Computed values

Crystal, Functional, Remark, Ideal work of separation [J/m^2]
TiN(100) [Fm-3m] on top of DyNiSb(100) [F-43m], r2SCAN+rVV10, this method failed a lab check: work of separation, 1.51